First-principles data

formula  symmetry  theory  highest spin magnetic moment μ_spin in any atom-centred sphere with 4f moments left out [μ_B]  energy by which the best altermagnetic configuration is favored over the best non-altermagnetic one [meV per magnetic atom]
hexagonal CrPrGe3  P63/mmc, #194  DFT (r2SCAN)  2.74  -64
tetragonal Al8Mn4Pr  I4/mmm, #139  DFT (r2SCAN)  2.89  -56